## Ba4AlNbO8 (P21/c, monoclinic)
r2SCAN results
bulk modulus B0: 82 GPa

## Ni6Cu2C (Fm-3m, cubic)
PBEsol results
bulk modulus B0: 222 GPa

## CaNiSi3 (Cmmm, orthorhombic)
r2SCAN results
bulk modulus B0: 104 GPa

## MgSnP2O7 (P21/c, monoclinic)
r2SCAN results
bulk modulus B0: 51 GPa

## Hf6PtSn (P3, trigonal)
PET-MAD-S 1.6 (machine-learned potential) results
bulk modulus B0: 111 GPa

## Ba2CoSi2O7 (C2/c)
r²SCAN+U results
bulk modulus B0: 83 GPa

## C20H28MgNa2O26 (C2/m)
r²SCAN+rVV10 results
bulk modulus B0: 23 GPa

## La2TaNbO8 (C2, monoclinic)
SevenNet-l3i5 (machine-learned potential) results
bulk modulus B0: 110 GPa

## Tm2O2(CN2) (P-3m1, trigonal)
r2SCAN results
bulk modulus B0: 143 GPa

## TbFeGe2 (P21/m, monoclinic)
r2SCAN results
bulk modulus B0: 95 GPa

## W2Ru5Al (Amm2, orthorhombic), in the unit cell of W2Ru5Co
r2SCAN results
bulk modulus B0: 350 GPa

## CuC3H6S3I (P-1, triclinic)
r²SCAN+rVV10 results
bulk modulus B0: 14 GPa

## La2Sb2O7 (P1)
r2SCAN results
bulk modulus B0: 99 GPa

## Th3OsC3 (Cmcm, orthorhombic)
r2SCAN results
bulk modulus B0: 135 GPa

## Nb3SeS3 (P63/m)
r²SCAN+rVV10 results
bulk modulus B0: 90 GPa

## La2PdZn2 (C2/m, monoclinic)
r2SCAN results
bulk modulus B0: 61 GPa